tetragonal CoBa2N2 [I4/mmm]; PBE; magnetic moment per formula unit 0.00 μB